Calculated properties

| Crystal | Symmetry | Functional | Remark | Result |
|---|---|---|---|---|
| tetragonal Mn$_{4}$Rh$_{4}$C | P4/mmm | PBE | - | conventional cell volume 113.9 Å³; number of formula units Z 1; volume per atom 12.66 Å³ |
| trigonal Sb$_{2}$AlP$_{3}$ | P3m1 | PBE | - | conventional cell volume (Z = 1) 175.8 Å³; volume per atom 29.30 Å³ |
| tetragonal W$_{3}$Ni$_{2}$ | I4/mmm | EAM (force field) | doubtful: it relaxed to a cell whose proportions differ from the given one's by over 8% | conventional cell volume 143.2 Å³; number of atoms in the cell 10; volume per atom 14.32 Å³ |
| tetragonal Tc$_{3}$O$_{8}$ | P4/mmm | r2SCAN | - | conventional cell volume 161.4 Å³; number of formula units Z 1 |
| rhombohedral LaThS$_{3}$ | R3c | r2SCAN+rVV10 | - | conventional cell volume (hexagonal axes, 30 atoms) 857.4 Å³; volume per atom 28.58 Å³ |
| orthorhombic Zn$_{5}$CdSiO$_{8}$ | Immm | PBEsol | - | conventional cell volume (30 atoms) 317.1 Å³ |
| Al3P2As | Imm2 | PBEsol | - | conventional cell volume (Z = 2) 254.6 Å³ |
| Te4Bi3AsSe2 | Cm | rVV10 | - | conventional cell volume (20 atoms) 652.2 Å³; volume per atom 32.61 Å³ |